r2SCAN run on Y2MnGa10 (I4/mmm) finished: formation energy relative to the convex hull = 71 meV atom⁻¹, cohesion energy = 3.41 eV/atom, DOS(E_F) = 0.26 per eV per atom, bare electronic specific heat coefficient γ = 7.9 mJ/(mol K²), theoretical density = 6.38 g/cc
r2SCAN+U run on Sm2MnTiO6 (P2_1/c) finished: vibrational entropy at 50 K = 15 J/(mol K), vibrational entropy at 100 K = 54 J/(mol K), vibrational entropy at 200 K = 139 J/(mol K), vibrational entropy at 298 K = 212 J/(mol K), vibrational entropy at 600 K = 366 J/(mol K), vibrational entropy at 1000 K = 489 J/(mol K)
r2SCAN run on Fe7Si (I4/mmm) finished: formation energy relative to the convex hull = 4 meV atom⁻¹, cohesion energy = 4.79 eV/atom, DOS(E_F) = 0.53 per eV per atom, bare electronic specific heat coefficient γ = 10.08 mJ/(mol K²), theoretical density = 7.55 g/cc [measured: Fe7Si (phase not stated): density 7.49 g/cm³ (initial density of shock-wave samples)]
r2SCAN run on Ni2Rh3Pt8 (P-1) finished: formation energy relative to the convex hull = 29 meV atom⁻¹, cohesion energy = 5.51 eV/atom, DOS(E_F) = 1.22 per eV per atom, bare electronic specific heat coefficient γ = 37.6 mJ/(mol K²), theoretical density = 17.62 g/cc, formation enthalpy with spin-orbit coupling = -0.044 eV/atom